When Os2TiSi [Fm-3m] is calculated with r2SCAN, the shear elastic modulus is 157 GPa and the modulus of elasticity in tension is 400 GPa.

When Zr4CuGa3 [Pmm2] is calculated with r2SCAN, the shear elastic modulus is 60.3 GPa, the modulus of elasticity in tension is 156 GPa, the Poisson's ratio σ is 0.29, the ρ is 7.00 g/cc, the bulk modulus B is 122 GPa and the universal anisotropy factor A_U is 2.4.

When Tl2B2Se7 [C2/c] is calculated with r²SCAN+rVV10, the shear elastic modulus is 9.0 GPa, the modulus of elasticity in tension is 24.0 GPa, the Poisson's ratio σ is 0.34, the ρ is 5.82 g/cc, the bulk modulus B is 22.2 GPa and the universal anisotropy factor A_U is 4.4.

When Rb2PaF7 [C2/c] is calculated with r2SCAN, the shear elastic modulus is 14 GPa and the modulus of elasticity in tension is 37 GPa.

When Zr3PdPtAuZn3 [P-6] is calculated with r2SCAN, the shear elastic modulus is 45.9 GPa, the modulus of elasticity in tension is 124 GPa, the Poisson's ratio σ is 0.35, the ρ is 10.2 g/cc, the bulk modulus B is 140 GPa and the universal anisotropy factor A_U is 1.5.

When Ta2WOs [Fm-3m] is calculated with r2SCAN, the shear elastic modulus is 145 GPa and the modulus of elasticity in tension is 373 GPa.

When Pd3AgAu4 [I4/mmm] is calculated with r2SCAN, the shear elastic modulus is 38.1 GPa, the modulus of elasticity in tension is 106 GPa, the Poisson's ratio σ is 0.39, the ρ is 15.3 g/cc, the bulk modulus B is 158 GPa and the universal anisotropy factor A_U is 1.7.

We ran r²SCAN+rVV10 on Sr5OS4 [I4] and found that its shear elastic modulus is 36.6 GPa, its modulus of elasticity in tension is 89.7 GPa, its Poisson's ratio σ is 0.23, its ρ is 3.82 g/cc, its bulk modulus B is 54.6 GPa and its universal anisotropy factor A_U is 0.35.

When BaO [F-43m] is calculated with r2SCAN, the shear elastic modulus is 9 GPa and the modulus of elasticity in tension is 25 GPa. In the lab, BaO (rock salt, Fm-3m) shows a shear modulus of 36.7 GPa (280 K, adiabatic, Hill average of single-crystal constants, ultrasonic pulse).

When Nb2NiZn3 [P63/mmc] is calculated with r2SCAN, the shear elastic modulus is 94.2 GPa, the modulus of elasticity in tension is 238 GPa, the Poisson's ratio σ is 0.26, the ρ is 8.59 g/cc, the bulk modulus B is 168 GPa and the universal anisotropy factor A_U is 0.02.

We ran r2SCAN on SrZnO2 [Pna21] and found that its shear elastic modulus is 18.3 GPa, its modulus of elasticity in tension is 51.5 GPa, its Poisson's ratio σ is 0.41, its ρ is 4.90 g/cc, its bulk modulus B is 90.7 GPa and its universal anisotropy factor A_U is 0.93.

When Ba2MgAg4Sn3 [P-4m2] is calculated with r2SCAN, the shear elastic modulus is 21.2 GPa, the modulus of elasticity in tension is 55.9 GPa, the Poisson's ratio σ is 0.32, the ρ is 6.79 g/cc, the bulk modulus B is 51.5 GPa and the universal anisotropy factor A_U is 0.54.